DFT results

| compound | space group | functional | remark | result |
|---|---|---|---|---|
| Cs3AuO | Pm-3m, #221 | PBEsol | - | unit cell volume (Z = 1) 188.4 Å³; volume per atom 37.67 Å³ |
| Pd3Se2 | Cmcm, #63 | MACE-MPA-0 (machine-learned potential) | - | unit cell volume 350.1 Å³; number of atoms in the cell 20; volume per atom 17.51 Å³ |
| Pt5NiPdSi2 | I-4m2, #119 | PBEsol | - | unit cell volume 280.4 Å³; number of formula units Z 2 |
| CsAgH2 | I-42d | r2SCAN | - | unit cell volume (Z = 4) 312.8 Å³; volume per atom 19.55 Å³ |
| H2I3 | Fdd2, #43 | BEEF-vdW | doubtful: it relaxed to a cell whose proportions differ from the given one's by over 8% | unit cell volume (Z = 8) 1354 Å³ |
| SrCuHfO4 | I4mm, #107 | PBEsol | - | unit cell volume (14 atoms) 170.0 Å³ |
| C14H8Br2F2O2 | P21/c, #14 | r2SCAN+rVV10 | - | unit cell volume 640.6 Å³; number of formula units Z 2 |
| Mn2GeO6 | P-31m, #162 | r2SCAN | - | unit cell volume (Z = 1) 81.00 Å³; volume per atom 9.000 Å³ |
| AlF3 | R-3m, #166 | PBE | - | unit cell volume (hexagonal axes) 146.6 Å³; number of atoms in the cell 12 |
| B2 PdIn | - | SCAN | - | unit cell volume (2 atoms) 34.48 Å³; volume per atom 17.24 Å³ |
| Ir4Sb4TeS3 | R3 | PBEsol | - | unit cell volume (hexagonal axes) 692.3 Å³; number of formula units Z 3 |
| Ga2AlP2As | Cm, #8 | PET-OMAD-S (machine-learned potential) | - | unit cell volume (Z = 4) 504.9 Å³ |
| ordered Sn0.5Si0.5O2 | P-421m, #113 | PBEsol | - | unit cell volume (12 atoms) 119.0 Å³ |
| ThNi2Al | R-3m, #166 | r2SCAN | - | unit cell volume (hexagonal axes) 209.6 Å³; number of atoms in the cell 12 |
| BaCrSb2 | I4/mmm, #139 | SevenNet-0 (machine-learned potential) | - | unit cell volume 480.9 Å³; number of formula units Z 4 |
| ordered PbTe0.5S0.5 | P4/mmm, #123 | WC | - | unit cell volume (4 atoms) 120.9 Å³ |